| Compound | Space group | System | Theory | Remark | Heat of solution of the dopant [eV] | Heat of solution of the dopant at saturation [eV] | Change of volume by one atom of the dopant [Å³] | Binding energy of the dopant with a vacancy [eV] |
|---|---|---|---|---|---|---|---|---|
| orthorhombic W₁₆Mo₁₅Sb | Immm | dilute Sb impurity | r2SCAN | with the Sb on W | 1.31 | 1.31 | 3.6 | 1.01 |